First-principles data

Q: What does GGA-PBEsol give for wurtzite GaN (P63mc) (remark: doubtful)?
A: The κ_ph ∥ c at 300 K is 229.8 W/(m K).
As measured, it has a thermal conductivity of 200 W/(m K) (along c).

Q: What does GGA-PBEsol give for ordered ZnS₀.₅Te₀.₅ (No. 156) (remark: doubtful)?
A: The κ_ph ∥ c at 300 K is 7.493 W/(m K).